First-principles data

Within r2SCAN+rVV10, cubic As1 Sr4 (space group Pm-3m) is found to have an As atomic magnetic moment μ(As) of 0.05 μ_B.